DFT results

formula & space group & case & functional & ω$_{max}$(Γ) of the simulation cell [cm^-1] \\
\hline
antifluorite Li$_{2}$Se & Fm$\bar{3}$m & - & DFT-PBEsol & 462.4 \\
NiO & - & free-standing 2D crystal & PET-OMat-S (machine-learned potential) & 584.8 \\